Calculated properties

formula; space group; theory; remark; result
Cs4CdAs14; C2; r²SCAN+rVV10; -; "unit-cell volume 1366 Å³; number of atoms in the cell 38"
AgIn2; I4/mmm; GGA-PBE; -; "unit cell volume 141.6 Å³; number of formula units Z 2"
S2Cl2; Fdd2; r²SCAN+D4; -; volume of the unit cell (Z = 8) 953.0 Å³
Mo₇N₈; P2/m, #10; r²SCAN; -; "volume of the conventional unit cell 156.2 Å³; number of formula units Z 1; volume per atom 10.41 Å³"
ScAlSe2O6F2; Pm; SevenNet-0 (machine-learned potential); -; unit cell volume (Z = 1) 160.3 Å³
ordered CsBa₀.₅Sr₀.₅I₃; C2/m, #12; r²SCAN+rVV10; -; "unit cell volume 971.2 Å³; number of atoms in the cell 20"
ordered Ca₀.₅Sr₀.₅Au₂; C2/m, #12; r²SCAN; -; unit-cell volume (12 atoms) 287.9 Å³
SnSi₂Ge₃; Pmn2₁, #31; GFN1-xTB (tight binding); -; "unit cell volume 294.3 Å³; number of atoms in the cell 12"
Cr₂TiNbHf₂N₆; C2, #5; r²SCAN; -; "volume of the unit cell 249.8 Å³; number of atoms in the cell 24; volume per atom 10.41 Å³"
CsHIF₇; Amm2, #38; GGA-PBE; -; "cell volume 389.0 Å³; number of formula units Z 2; volume per atom 19.45 Å³"
CoAgSi₂; Pmc2₁, #26; PET-OMat-S (machine-learned potential); doubtful: it relaxed to a cell whose proportions differ from the given one's by over 8%; "unit cell volume 113.3 Å³; number of formula units Z 2"
In₃Ga₄AlN₈; Pm, #6; GFN1-xTB (tight binding); -; "unit cell volume 229.3 Å³; number of formula units Z 1"
BaIr₂P₂; I4/mmm, #139; DFT-LDA; -; "unit cell volume 190.7 Å³; number of atoms in the cell 10"
NaCl-type MgSe; -; GGA-PBEsol; -; unit cell volume (Z = 4) 161.8 Å³
ZrCoPd₂; Cm, #8; r²SCAN; -; volume of the conventional unit cell (Z = 36) 2190 Å³
Zr₄RhCu; Cmmm, #65; DFT-LDA; -; conventional cell volume (Z = 2) 218.5 Å³
LiMg₆CrO₈; P4/mmm, #123; r²SCAN+U; -; unit cell volume (16 atoms) 145.1 Å³
YAl₃B₂N₆; P3m1, #156; GGA-PBEsol; -; "volume of the unit cell 125.1 Å³; number of atoms in the cell 12"
Rb₂TeSe₂; Cmc2₁, #36; GGA-PBEsol; -; "cell volume V 662.8 Å³; number of atoms in the cell 20"
Ga3AlBP5; R3m; GGA-PBEsol; -; unit cell volume (hexagonal axes, Z = 3) 554.1 Å³
ScZr₅Be₂B₁₀; Amm2, #38; r²SCAN; -; "unit-cell volume (36 atoms) 385.2 Å³; volume per atom 10.70 Å³"
Al₂Ga₂PAs₃; Pm, #6; GFN1-xTB (tight binding); -; "unit cell volume 179.8 Å³; number of formula units Z 1"
ordered Zn₀.₂Cd₀.₈S₀.₄Se₀.₆; Imm2, #44; DFT-LDA; -; "volume of the conventional unit cell 499.9 Å³; number of atoms in the cell 20"
SnPb₂CdZnSe₅; Cm, #8; PET-OMat-S (machine-learned potential); -; "unit cell volume 540.5 Å³; number of atoms in the cell 20"
NbS; P-6m2, #187; DFT-LDA; -; "unit cell volume 29.87 Å³; number of formula units Z 1"
BaTiS3; P63mc; HSEsol; -; "unit-cell volume (Z = 2) 223.6 Å³; volume per atom 22.36 Å³"
FePd₅; P-62m, #189; GGA-PBEsol; -; "unit cell volume 85.33 Å³; number of formula units Z 1"
Ba₂SrCaAg; P4/mmm, #123; vdW-DF-cx; -; unit cell volume (5 atoms) 231.7 Å³
Ge3C; C2/m; PET-MAD-S 1.6 (machine-learned potential); -; "volume of the conventional unit cell (16 atoms) 269.6 Å³; volume per atom 16.85 Å³"
CoRhPt₄; Cmmm, #65; TM; -; "unit cell volume 171.0 Å³; number of atoms in the cell 12"
Al₄SnSb₂Te; I-42m, #121; PBEsol+D3(BJ); -; "conventional cell volume 458.4 Å³; number of formula units Z 2"
NdCoSi; P4/nmm, #129; r²SCAN; -; volume of the unit cell (Z = 2) 114.2 Å³